* AlB₃N₄ (P3m1, trigonal): DFT (PBEsol) D_calc 3.426 g/cm3, mean NN distance 1.584 Å, length of lattice vector a 2.689 Å, cell length c 8.932 Å, mean distance between the boron site and the 4 closest atoms 1.617 Å